{"formula": "ZrSe₂S", "sg": "#11", "case": "temperature: 300 K", "xc": "r²SCAN+rVV10", "lattice thermal conductivity [W/(m K)]": 7.1, "isotopically pure lattice thermal conductivity [W/(m K)]": 7.3, "lattice thermal conductivity in 100 nm grains [W/(m K)]": 4.1, "lattice thermal diffusivity [mm²/s]": 4.2, "isochoric heat capacity [MJ/(m³ K)]": 1.67, "heat capacity weighted anharmonic linewidth percent of frequency": 1.2}
{"formula": "Nd₂TeS₂", "sg": "#164", "case": "temperature: 300 K", "xc": "r²SCAN+rVV10", "lattice thermal conductivity (a) [W/(m K)]": 3.8, "lattice thermal conductivity (b) [W/(m K)]": 3.8, "lattice thermal conductivity (c) [W/(m K)]": 4.5}
{"formula": "gold indium sulfide AuInS", "sg": "#14", "case": "temperature: 300 K", "xc": "r2SCAN", "lattice thermal conductivity [W/(m K)]": 7.6, "isotopically pure lattice thermal conductivity [W/(m K)]": 7.6, "lattice thermal conductivity in 100 nm grains [W/(m K)]": 3.8, "lattice thermal diffusivity [mm²/s]": 4.5, "isochoric heat capacity [MJ/(m³ K)]": 1.68, "heat capacity weighted anharmonic linewidth percent of frequency": 0.96}
{"formula": "Na₂Y₂O(BO₃)₂", "sg": "#14", "case": "temperature: 300 K", "xc": "r2SCAN", "lattice thermal conductivity [W/(m K)]": 1.4, "isotopically pure lattice thermal conductivity [W/(m K)]": 1.5, "lattice thermal conductivity in 100 nm grains [W/(m K)]": 1.3, "lattice thermal diffusivity [mm²/s]": 0.57, "isochoric heat capacity [MJ/(m³ K)]": 2.55}
{"formula": "AgCrTeO₆", "sg": "#9", "case": "temperature: 600 K", "xc": "r2SCAN", "lattice thermal conductivity [W/(m K)]": 2.9, "isotopically pure lattice thermal conductivity [W/(m K)]": 2.9, "lattice thermal conductivity in 100 nm grains [W/(m K)]": 2.5, "lattice thermal diffusivity [mm²/s]": 0.92, "isochoric heat capacity [MJ/(m³ K)]": 3.18, "heat capacity weighted anharmonic linewidth percent of frequency": 3.3}
{"formula": "Sr3Ca3TiS8", "sg": "R-3m", "case": "at 600 K", "xc": "r²SCAN+rVV10", "lattice thermal conductivity [W/(m K)]": 2.0, "isotopically pure lattice thermal conductivity [W/(m K)]": 2.0, "lattice thermal conductivity in 100 nm grains [W/(m K)]": 1.5, "lattice thermal diffusivity [mm²/s]": 1.3, "isochoric heat capacity [MJ/(m³ K)]": 1.60, "heat capacity weighted anharmonic linewidth percent of frequency": 3.8}
{"formula": "γ-B", "case": "temperature: 600 K", "xc": "r2SCAN", "lattice thermal conductivity (a) [W/(m K)]": 22, "lattice thermal conductivity (b) [W/(m K)]": 15, "lattice thermal conductivity (c) [W/(m K)]": 11}
{"formula": "strontium aluminum oxide Sr₃Al₄O₉", "sg": "#2", "case": "temperature: 600 K", "xc": "r2SCAN", "lattice thermal conductivity (a) [W/(m K)]": 1.6, "lattice thermal conductivity (b) [W/(m K)]": 2.0, "lattice thermal conductivity (c) [W/(m K)]": 2.2}